## TbPdTl in P-62m, (11-21) surface, another cut
DFT (r2SCAN) results
surface energy: 1.08 J/m2